{"formula": "tetragonal barium bismuth oxide Ba7Bi3O2", "sg": "#139", "case": "(110) slab", "xc": "GGA-PBE", "work function [eV]": 2.1}
{"formula": "orthorhombic intermetallic SrPtAl", "sg": "#62", "case": "(101) slab", "xc": "r²SCAN", "work function [eV]": 2.6}
{"formula": "intermetallic FeCo", "case": "(110)-cut slab, thickness ~10 Å, Mn replacing the outermost Co atoms", "xc": "GGA-PBEsol", "work function [eV]": 4.8}
{"formula": "Zr2Si", "sg": "I4/mcm", "case": "(101) surface, 10.3 Å film", "xc": "GGA-PBEsol", "work function [eV]": 3.4}